CdI2-type hafnium disulfide by LDA => volume of the unit cell (3 atoms) 62.15 Å³